Calculated properties

BaSrNF (R3m) / r²SCAN, of the electrons alone, at long wavelengths / refractive index 2.160 / linear birefringence 0.274
LiHgS (I4/mmm) / r²SCAN, of the electrons alone / refractive index 1.990
Li2CdSiO4 (Pmn21) / r²SCAN, of the electrons alone, at long wavelengths / refractive index 1.746 / linear birefringence 0.070
scheelite-type LiScF₄ / r²SCAN, of the electrons alone / refractive index 1.561 / linear birefringence 0.031
CdAlBO₄ (I4̄) / r²SCAN, of the electrons alone, at long wavelengths / refractive index 1.752 / linear birefringence 0.011
cubic perovskite CsCdF₃ (Pm3̄m) / r²SCAN, of the electrons alone, at long wavelengths / refractive index 1.585 / linear birefringence 0.000
Ba2HfTiO6 (P4mm) / r²SCAN, of the electrons alone, at long wavelengths / refractive index 2.183 / linear birefringence 0.071
Ba2SrZr2O7 (I4/mmm) / r²SCAN, of the electrons alone, at long wavelengths / refractive index 2.045 / linear birefringence 0.016
delafossite LuAgO₂ / r²SCAN, of the electrons alone, at long wavelengths / refractive index 2.199 / linear birefringence 0.062
BiTaO4 (C2221) / r²SCAN, of the electrons alone, at long wavelengths / refractive index 1.951 / linear birefringence 0.071
Cs₂TiS₃ (Cmcm) / r²SCAN, of the electrons alone, at long wavelengths / refractive index 2.155 / linear birefringence 0.528
Na₇Hf₆F₃₁ (R3̄) / r²SCAN, of the electrons alone, at long wavelengths / refractive index 1.532 / linear birefringence 0.007
BiGaO₃ (R3c) / r²SCAN, of the electrons alone, at long wavelengths / refractive index 2.350 / linear birefringence 0.066
Li₄Ca₃Si₂N₆ (C2/m) / r²SCAN, of the electrons alone, at long wavelengths / refractive index 2.147 / linear birefringence 0.077
NbReO₆ (R3) / r²SCAN, of the electrons alone, at long wavelengths / refractive index 2.394 / linear birefringence 0.155
BiInSe₃ (R3m) / r²SCAN, of the electrons alone, at long wavelengths / refractive index 3.304 / linear birefringence 0.734
Zr2O(PO4)2 (Cmce) / r²SCAN, of the electrons alone, at long wavelengths / refractive index 1.816 / linear birefringence 0.149
RuSi4P4 (P1) / r²SCAN, of the electrons alone, at long wavelengths / refractive index 3.670 / linear birefringence 0.101
orthorhombic Cu₂CdGeS₄ / r²SCAN, of the electrons alone, at long wavelengths / refractive index 2.795 / linear birefringence 0.127
SmBiV₂O₈ (I4₁32) / r²SCAN, of the electrons alone, at long wavelengths / refractive index 2.140 / linear birefringence 0.000
TlScOF2 (P4/mmm) / PBEsol, of the electrons alone, at long wavelengths / refractive index 2.139 / linear birefringence 0.136
Li₂ZrF₆ (P4₂/mnm) / r²SCAN, of the electrons alone, at long wavelengths / refractive index 1.484 / linear birefringence 0.025
PbCuScS3 (Cmcm) / r²SCAN, of the electrons alone, at long wavelengths / refractive index 3.180 / linear birefringence 0.103
Li₃H₂F (Cmc2₁) / r²SCAN, of the electrons alone, at long wavelengths / refractive index 1.599 / linear birefringence 0.086
3R-CuInO₂ / r²SCAN, of the electrons alone / refractive index 2.234 / linear birefringence 0.203
CuPtPS₂ (Cmc2₁) / r²SCAN, of the electrons alone, at long wavelengths / refractive index 4.197 / linear birefringence 0.206
BiSeI (Cmc2₁) / r²SCAN, of the electrons alone / refractive index 2.831 / linear birefringence 0.542
KTl₂AlF₆ (Fm3̄m) / r²SCAN, of the electrons alone, at long wavelengths / refractive index 1.650 / linear birefringence 0.000
NaMgPO₄ (I4̄) / r²SCAN, of the electrons alone, at long wavelengths / refractive index 1.487 / linear birefringence 0.012
KCdScTe₃ (Cmcm) / r²SCAN, of the electrons alone / refractive index 2.680 / linear birefringence 0.618
K3ScV2O8 (P-3m1) / r²SCAN, of the electrons alone, at long wavelengths / refractive index 1.834 / linear birefringence 0.028
Sc₃Al₂C₂O₂N (R3̄m) / r²SCAN, of the electrons alone, at long wavelengths / refractive index 2.875 / linear birefringence 0.291